crystal & space group & case & method & E$_{surf}$ [J m-2] \\
\hline
BeWO$_4$ (beryllium tungstate) & P6$_3$mc & (10$\bar{1}$0) slab & r²SCAN & 0.4 \\